niobium trisulphide (P-1) was studied in r2SCAN+rVV10, where its layer thickness d (between outermost atomic centres) equals 6.22 Å, its interlayer spacing in the crystal equals 9.11 Å and its d_min (interlayer, atom to atom) equals 3.55 Å.
C3H4CuN3S (P2_1/c) was studied in r2SCAN+rVV10, where its layer thickness d (between outermost atomic centres) equals 8.71 Å, its interlayer spacing in the crystal equals 7.80 Å and its d_min (interlayer, atom to atom) equals 2.12 Å.
Within r2SCAN+rVV10, CuSO4 (P21/m) is found to have a layer thickness d (between outermost atomic centres) of 2.97 Å, an interlayer spacing in the crystal of 4.65 Å and a d_min (interlayer, atom to atom) of 2.92 Å.
AlSe2 (C2/m) was studied in r2SCAN+rVV10, where its layer thickness d (between outermost atomic centres) equals 3.25 Å, its monolayer strain on release from the crystal equals 0.0 %, its interlayer spacing in the crystal equals 5.64 Å and its d_min (interlayer, atom to atom) equals 3.35 Å.
Within r2SCAN+rVV10, InGaSnF6 (P3m1) is found to have a layer thickness d (between outermost atomic centres) of 3.63 Å, a monolayer strain on release from the crystal of 0.0 %, an interlayer spacing in the crystal of 4.99 Å and a d_min (interlayer, atom to atom) of 3.07 Å.
Within r2SCAN+rVV10, LiI·H2O (Pmma) is found to have a layer thickness d (between outermost atomic centres) of 3.84 Å, an interlayer spacing in the crystal of 5.59 Å and a d_min (interlayer, atom to atom) of 2.64 Å.
Within r2SCAN+rVV10, Ba2CuZn (P63/mmc) is found to have a layer thickness d (between outermost atomic centres) of 4.11 Å, a monolayer strain on release from the crystal of 0.4 %, an interlayer spacing in the crystal of 8.40 Å and a d_min (interlayer, atom to atom) of 4.93 Å.
Within r2SCAN+rVV10, GaGeSe3 (P-31m) is found to have a layer thickness d (between outermost atomic centres) of 3.33 Å, a monolayer strain on release from the crystal of 0.0 %, an interlayer spacing in the crystal of 6.70 Å and a d_min (interlayer, atom to atom) of 3.81 Å.